Simulation summary

r²SCAN gives cubic Ba2ZrNbO6 (#225) (P = 4 GPa) an electron-phonon coupling constant λ of 0.181 and an electrons' mean free path at 300 K of 15.15 nm.

PBEsol predicts that orthorhombic Ba2NiCu (#38) (in the unit cell of Ba2PtCu) has an electron-phonon coupling constant λ of 0.430 and an electrons' mean free path at 300 K of 4.149 nm.